SrAgGa6 [P4/mmm]
functional: DFT (r2SCAN)
L*: 82
CIELAB a* (+ red, − green): -2
colour coordinate b*: 0.00
C* value in CIELAB color space: 2

Sc3PdN [Cmcm]
functional: DFT (r2SCAN)
m(Pd): 0.03 μ_B